Calculated properties

Formula & Symmetry & Functional & Result \\
\hline
Al$_2$NP & P-6m2, No. 187 & PBE+D3(BJ) & cell volume (Z = 1) 76.88 Å³; volume per atom 19.22 Å³ \\
Cu$_2$ZrP$_2$ & P-3m1, No. 164 & PET-OMAD-S (machine-learned potential) & cell volume V 75.07 Å³; number of atoms in the cell 5; volume per atom 15.01 Å³ \\
Ti$_2$MoAl$_2$ & Amm2, No. 38 & r2SCAN & volume of the conventional unit cell (10 atoms) 159.0 Å³ \\
ZrNbNi$_6$ & P-6m2, No. 187 & r2SCAN & unit cell volume (8 atoms) 99.20 Å³ \\
Nb$_2$W$_3$C$_2$N$_3$ & Pm, No. 6 & LDA & unit cell volume 102.7 Å³; number of atoms in the cell 10 \\
Sc$_3$Ru$_2$C$_3$ & Cmcm, No. 63 & r2SCAN & cell volume (Z = 4) 409.6 Å³ \\
W$_3$Re & R-3m, No. 166 & PBEsol & cell volume (hexagonal axes) 185.3 Å³; number of atoms in the cell 12 \\
Sc$_6$Zn$_5$Al & Cmmm, No. 65 & N12 & unit cell volume 442.0 Å³; number of atoms in the cell 24 \\